HSE06 hybrid DFT run on monoclinic Cu₂HgS₂Se₂Sn (space group No. 5) finished: unit cell volume (16 atoms) = 371.0 Å³